1. Ruddlesden–Popper Sr3Ru2O7 [Ccce]: PBEsol+DMFT at 600 K, paramagnetic DMFT quasiparticle mass enhancement m*/mb 2.79, Sommerfeld constant per formula unit calculated within DMFT 60.7 mJ/(mol K²), largest unscreened (instantaneous) local moment along one axis within DMFT 1.88 μB, largest screened local moment along one axis from paramagnetic DMFT 1.28 μB, band gap of the paramagnetic state from DMFT 0.0 eV; vs experiment: Sommerfeld coefficient = 220 mJ/(mol K²) (zero field, specific heat)